formula & space group & system & theory & remark & result \\
\hline
chalcopyrite BeSnP2 & - & n-type carriers & r²SCAN with spin–orbit coupling & - & Seebeck coefficient at 900 K (doping 1e+18 per cm³) -620 μV/K; Seebeck coefficient at 900 K (doping 1e+19 per cm³) -428 μV/K; Seebeck coefficient at 900 K (doping 1e+20 per cm³) -242 μV/K; Seebeck coefficient at 900 K (doping 1e+21 per cm³) -118 μV/K \\
tetragonal KSbF6 & P42/mcm, no. 132 & n-type carriers & r²SCAN with spin–orbit coupling & - & Seebeck coefficient at 900 K (doping 1e+18 per cm³) -624 μV/K; Seebeck coefficient at 900 K (doping 1e+19 per cm³) -427 μV/K; Seebeck coefficient at 900 K (doping 1e+20 per cm³) -234 μV/K; Seebeck coefficient at 900 K (doping 1e+21 per cm³) -76 μV/K \\
rock-salt LaP & Fm-3m & electrons & r²SCAN with spin–orbit coupling & The undoped crystal's own electrons and holes change the coefficient by 10 μV/K or more up to 10¹⁹ per cm³ at 300 K, up to 10¹⁹ at 600 K and up to 10²⁰ at 900 K, and the second set's often at heavier doping and lower temperature too. Those values hang on the gap, and on giving electrons and holes the same relaxation time. r2SCAN usually makes a gap too narrow. HSE06 gives these bands a gap of 0.07 eV & Seebeck coefficient at 900 K (doping 1e+18 per cm³) -37 μV/K; Seebeck coefficient at 900 K (doping 1e+19 per cm³) -50 μV/K; Seebeck coefficient at 900 K (doping 1e+20 per cm³) -121 μV/K; Seebeck coefficient at 900 K (doping 1e+21 per cm³) -66 μV/K \\
monoclinic Ag2 Hg1 S3 Se1 Si1 & Cm, no. 8 & holes in the valence band & r²SCAN with spin–orbit coupling & The undoped crystal's own electrons and holes change the coefficient by 10 μV/K or more up to 10¹⁸ per cm³ at 600 K and up to 10¹⁹ at 900 K, and the second set's often at heavier doping and lower temperature too. Those values, of which some even have their sign reversed, hang on the gap, and on giving electrons and holes the same relaxation time. r2SCAN usually makes a gap too narrow. HSE06 gives these bands a gap of 1.33 eV & Seebeck coefficient at 900 K (doping 1e+18 per cm³) -101 μV/K; Seebeck coefficient at 900 K (doping 1e+19 per cm³) 463 μV/K; Seebeck coefficient at 900 K (doping 1e+20 per cm³) 319 μV/K; Seebeck coefficient at 900 K (doping 1e+21 per cm³) 142 μV/K \\
rhombohedral Bi2 Ge2 Te5 & R3m, no. 160 & holes in the valence band & HSE06 with spin–orbit coupling & - & Seebeck coefficient at 900 K (doping 1e+18 per cm³) -19 μV/K; Seebeck coefficient at 900 K (doping 1e+19 per cm³) -15 μV/K; Seebeck coefficient at 900 K (doping 1e+20 per cm³) 15 μV/K; Seebeck coefficient at 900 K (doping 1e+21 per cm³) 44 μV/K \\
monoclinic Cu3 S1 Se2 Ta1 Te1 & Cm, no. 8 & n-type carriers & r²SCAN with spin–orbit coupling & - & Seebeck coefficient at 900 K (doping 1e+18 per cm³) -741 μV/K; Seebeck coefficient at 900 K (doping 1e+19 per cm³) -544 μV/K; Seebeck coefficient at 900 K (doping 1e+20 per cm³) -346 μV/K; Seebeck coefficient at 900 K (doping 1e+21 per cm³) -150 μV/K \\
orthorhombic Be1 O4 Y2 & Pnma, no. 62 & n-type carriers & r²SCAN with spin–orbit coupling & - & Seebeck coefficient at 900 K (doping 1e+18 per cm³) -563 μV/K; Seebeck coefficient at 900 K (doping 1e+19 per cm³) -366 μV/K; Seebeck coefficient at 900 K (doping 1e+20 per cm³) -181 μV/K \\
monoclinic Ag1 Cu1 Ge1 Se3 & Cc, no. 9 & n-type carriers & r²SCAN with spin–orbit coupling & The undoped crystal's own electrons and holes change the coefficient by 10 μV/K or more up to 10¹⁸ per cm³ at 300 K, up to 10¹⁹ at 600 K and up to 10²⁰ at 900 K, and the second set's often at heavier doping and lower temperature too. Those values hang on the gap, and on giving electrons and holes the same relaxation time. r2SCAN usually makes a gap too narrow. HSE06 gives these bands a gap of 0.41 eV & Seebeck coefficient at 900 K (doping 1e+18 per cm³) -57 μV/K; Seebeck coefficient at 900 K (doping 1e+19 per cm³) -75 μV/K; Seebeck coefficient at 900 K (doping 1e+20 per cm³) -140 μV/K \\
stannite-type CuZn2GaSe4 & - & n-type carriers & HSE06 with spin–orbit coupling & - & Seebeck coefficient at 900 K (doping 1e+18 per cm³) -380 μV/K; Seebeck coefficient at 900 K (doping 1e+19 per cm³) -194 μV/K; Seebeck coefficient at 900 K (doping 1e+20 per cm³) -68 μV/K \\
orthorhombic O4 Sc1 Ta1 & Pnc2, no. 30 & n-type carriers & HSE06 with spin–orbit coupling & - & Seebeck coefficient at 900 K (doping 1e+18 per cm³) -744 μV/K; Seebeck coefficient at 900 K (doping 1e+19 per cm³) -546 μV/K; Seebeck coefficient at 900 K (doping 1e+20 per cm³) -351 μV/K; Seebeck coefficient at 900 K (doping 1e+21 per cm³) -173 μV/K \\
WSb2O6 & P-1 & holes & HSE06 with spin–orbit coupling & - & Seebeck coefficient at 900 K (doping 1e+18 per cm³) 732 μV/K; Seebeck coefficient at 900 K (doping 1e+19 per cm³) 534 μV/K; Seebeck coefficient at 900 K (doping 1e+20 per cm³) 337 μV/K; Seebeck coefficient at 900 K (doping 1e+21 per cm³) 146 μV/K \\
orthorhombic Ca3 O4 Zn1 & Cmmm, no. 65 & n-type carriers & r²SCAN with spin–orbit coupling & - & Seebeck coefficient at 900 K (doping 1e+18 per cm³) -510 μV/K; Seebeck coefficient at 900 K (doping 1e+19 per cm³) -314 μV/K; Seebeck coefficient at 900 K (doping 1e+20 per cm³) -138 μV/K \\